Calculated properties

With RS-DDH, we obtain for potassium hexafluoroniobate (KNbF6) (Fm-3m, #225) a theoretical band gap of 11.69 eV.
With hybrid DFT (HSE06), we obtain for Gd3FeAlS7 (P63, #173) a theoretical band gap of 2.44 eV.